Simulation summary

Li2BaBi4O12 (C2/m), (001) surface
functional: HSE06, as a correction to r2SCAN+rVV10
surface ionisation potential at the HSE06 level: 8.19 eV
HSE06 electron affinity of the most stable surface: 5.52 eV

Cs6As2Se7(111) slab (No. 2)
functional: HSE06, as a correction to r2SCAN+rVV10
remark: about 0.8 eV more on a face of like energy
surface ionisation potential at the HSE06 level: 3.68 eV
HSE06 electron affinity of the most stable surface: 1.91 eV

In2GeS (I-42d), (110) surface
functional: HSE06, as a correction to r2SCAN+rVV10
surface ionisation potential at the HSE06 level: 5.21 eV
HSE06 electron affinity of the most stable surface: 4.52 eV

NbKSBr4(100) slab (No. 5)
functional: HSE06, as a correction to r2SCAN+rVV10
surface ionisation potential at the HSE06 level: 7.55 eV
surface EA (HSE06): 5.04 eV

CdCuAgSiTe4(102) slab (No. 82)
functional: HSE06, as a correction to r2SCAN+rVV10
surface ionisation potential at the HSE06 level: 5.40 eV
HSE06 electron affinity of the most stable surface: 4.23 eV

Zn2TiO4 (dizinc titanate) (No. 148), (21-31) slab, against: CdTe
functional: HSE06, as a correction to r2SCAN+rVV10
surface ionisation potential at the HSE06 level: 8.25 eV
surface EA (HSE06): 3.12 eV

ZnInGaO4 (IGZO) (No. 160), (11-20) slab
functional: HSE06, as a correction to r2SCAN+rVV10
surface ionisation potential at the HSE06 level: 6.95 eV
HSE06 electron affinity of the most stable surface: 3.81 eV

Al5As3S3(010) slab (No. 25)
functional: HSE06, as a correction to r2SCAN+rVV10
remark: from the mean of two faces 1.1 eV apart; a learned potential puts a cut that couldn't be used 0.11 J/m² lower
surface ionisation potential at the HSE06 level: 6.13 eV
HSE06 electron affinity of the most stable surface: 3.98 eV

PbSn4Te5 (I4/mmm), (110) surface
functional: HSE06, as a correction to r2SCAN+rVV10
remark: about 0.7 eV more on a face of like energy
surface ionisation potential at the HSE06 level: 4.03 eV
surface EA (HSE06): 3.68 eV

GaNiEr3S7(10-10) slab (No. 173)
functional: HSE06, as a correction to r2SCAN+rVV10
remark: 4f levels left out
surface ionisation potential at the HSE06 level: 6.37 eV
HSE06 electron affinity of the most stable surface: 3.59 eV